{"formula": "BeMg7S6Se2", "sg": "P3m1", "xc": "PBEsol", "unit-cell volume (Z = 1) [Å³]": 357.2}
{"formula": "Cd1 Mg2 Se6 Zn3", "sg": "P31m", "xc": "LDA", "unit-cell volume [Å³]": 283.9, "number of atoms in the cell": 12, "volume per atom [Å³]": 23.66}
{"formula": "Al5 Ru1 Ti1", "sg": "P4/mmm", "xc": "PET-OMAD-S (machine-learned potential)", "unit-cell volume [Å³]": 111.3, "number of formula units Z": 1}
{"formula": "ordered Mg0.4Cd0.4Zn0.2Te", "sg": "R3m", "xc": "HSE06", "unit-cell volume (hexagonal axes) [Å³]": 1003, "number of atoms in the cell": 30}
{"formula": "calcite CaCO3", "sg": "R-3c", "xc": "optB86b-vdW", "unit-cell volume (hexagonal axes) [Å³]": 367.2, "number of formula units Z": 6}
{"formula": "Ag1 Au3 Lu2 Y2", "sg": "P-4m2", "xc": "r2SCAN", "unit-cell volume (Z = 1) [Å³]": 179.0}
{"formula": "W", "sg": "Im-3m", "xc": "r2SCAN", "unit-cell volume (2 atoms) [Å³]": 31.41, "volume per atom [Å³]": 15.70}
{"formula": "Fe4 Si2 Zr1", "sg": "P42/mnm", "xc": "HSE06", "remark": "doubtful", "unit-cell volume [Å³]": 196.1, "number of atoms in the cell": 14}